Compound  Symmetry  System  Method  Remark  Defect formation energy [eV]
Y4Au3Al  Pmm2  neutral yttrium monovacancy (next to 4 Al and 3 Au), 32-atom simulation cell, with respect to the elemental phases  r2SCAN+SOC  doubtful: it includes the strain energy of another functional's geometry  2.62
CrNbCN  R3m  neutral niobium-on-chromium antisite defect, 28-atom simulation cell, with respect to the elemental phases  PBEsol  -  -1.25
WMo3S2Te6  Cm  neutral tellurium monovacancy (site 1 of 6), 24-atom simulation cell, with respect to the elemental phases  r2SCAN+rVV10  -  2.50
BaGeAs2O8  C2/m  neutral oxygen monovacancy (site 1 of 3), 36-atom simulation cell, with respect to the elemental phases  PBEsol  doubtful: two programs disagree under PBEsol  2.17
Y4Cu7O16  P-1  neutral yttrium monovacancy, 2i site at (0.15, 0.82, 0.21), Y-rich conditions  r²SCAN  -  12.17
pyrochlore lutetium stannate  -  neutral oxygen monovacancy, O-rich  r²SCAN  -  3.85
NaYIrO4  Pnma  neutral oxygen monovacancy, O-rich  r²SCAN  -  3.65
La2H2Cl3I  P3m1  neutral interstitial fluorine, 32-atom simulation cell, with respect to the elemental phases  PBEsol+D3(BJ)  doubtful: it includes the strain energy of another functional's geometry  -1.47
Sc9Ga3O2  P-3m1  neutral Sc vacancy (14-fold site), 28-atom cell, from the pure elements  MACE-MPA-0 (machine-learned potential)  -  0.82
W2MoN3  P1  neutral W vacancy (site 3 of 3), 36-atom cell, from the pure elements  PBEsol  -  -1.66
PdCo2Ta4Se12  -  neutral selenium monovacancy (site 6 of 6) in a sheet, 38-atom simulation cell, with respect to the elemental phases  PBEsol  -  2.40
Ta2V3Co  R-3m  neutral vanadium monovacancy, 24-atom simulation cell, with respect to the elemental phases  PBEsol  -  2.62
In7P2As2Sb3  I-4m2  neutral As vacancy, 28-atom cell, from the pure elements  HSE06  doubtful: it includes the strain energy of another functional's geometry  2.37
monoclinic aluminum orthoniobate  C2/m  neutral niobium monovacancy, Nb-rich  r²SCAN  -  14.52
Sc2Ni12P7  P-6  neutral phosphorus-on-scandium antisite defect (15-fold site), 42-atom simulation cell, with respect to the elemental phases  SevenNet-0 (machine-learned potential)  -  4.13
MoRh2  Cmcm  neutral Rh vacancy (next to 4 Mo and 8 Rh), 36-atom cell, Rh-rich  PBEsol  -  2.69
TiCu3Zn4  P4/mmm  neutral zinc monovacancy, 32-atom simulation cell, with respect to the elemental phases  PBEsol  -  1.56
Ta2IrB2  P4/mbm  neutral iridium-on-tantalum antisite defect, 30-atom simulation cell, with respect to the elemental phases  PET-OMAD-S (machine-learned potential)  -  1.83
LaAuO3  P2_1/m  neutral oxygen monovacancy (4-fold site), 30-atom simulation cell, with respect to the elemental phases  r²SCAN  -  2.61
Ba4BiTeO  P2_1/m  neutral bismuth monovacancy, 28-atom simulation cell, with respect to the elemental phases  HSE06  doubtful: it includes the strain energy of another functional's geometry  3.72
Mg3Al14O24  Cm  neutral oxygen monovacancy, O-rich  HSE06  -  6.56
Ga8P7As  Cm  neutral gallium monovacancy (site 3 of 8), 32-atom simulation cell, with respect to the elemental phases  r²SCAN  -  4.73
Rb2Cu2ZrTe4  C222  neutral Cu vacancy, Cu-rich  r2SCAN+rVV10  -  0.87
L12 Cu3Al  Pm-3m  neutral aluminum monovacancy, Al-rich  r²SCAN  -  1.78
Mg5MnPt6  Immm  neutral platinum monovacancy (next to 6 Mg, 2 Mn and 4 Pt), 24-atom simulation cell, with respect to the elemental phases  PBEsol  -  2.16
Ga5AlP3Sb3  Pmm2  neutral phosphorus monovacancy (site 3 of 3), 24-atom simulation cell, with respect to the elemental phases  HSE06  doubtful: it includes the strain energy of another functional's geometry  3.46
LiMnSb  P4/nmm  neutral antimony-on-manganese antisite defect, 24-atom simulation cell, with respect to the elemental phases  PET-OMat-S (machine-learned potential)  -  0.55
SnGe8Si3  Cm  neutral Si vacancy (next to 3 Ge and 1 Si), 24-atom cell, from the pure elements  PET-OMat-S (machine-learned potential)  doubtful: a label or description may not fit the structure that was computed  1.65
Na2Ag2Zn15  R-3m  neutral zinc monovacancy, Zn-rich  r²SCAN  -  0.58
Sr3CaF8  I4/mmm  neutral Sr vacancy (site 2 of 2), 48-atom cell, from the pure elements  r2SCAN+D3(BJ)  -  15.33
Ga8P3As4Sb  Pm  neutral phosphorus-on-arsenic antisite defect (site 3 of 4), 32-atom simulation cell, with respect to the elemental phases  PBEsol  -  -0.15
P2Se2O9  Cc  neutral phosphorus monovacancy, Wyckoff 4a, (x, y, z) = (0.07, 0.19, 0.58), P-rich chemical potentials  r²SCAN  -  9.22